Simulation summary

- Y5Al in P4/mmm: r2SCAN total spin moment 0.00 μB/formula unit
- Ir4Ge3B in Pm: r2SCAN total spin moment 0.00 μB/formula unit
- Cs2CaMgF6 in Fm-3m: PBE total spin moment 0.00 μB/formula unit
- paraelectric hexagonal YMnO3 in P63/mmc: r2SCAN (remark: the magnetic order is undecided) total spin moment 0.00 μB/formula unit
- monoclinic FeNb4S8 in C2/m: r²SCAN+rVV10 total spin moment 0.00 μB/formula unit
- TlVS2O8 in C2/m: r2SCAN (remark: other calculations of this phase find no net moment) total spin moment 2.00 μB/formula unit
- Sr2TaP2 in Ibam: r2SCAN total spin moment 0.00 μB/formula unit
- trigonal YSn4Te2 in P-3m1: PBEsol total spin moment 0.00 μB/formula unit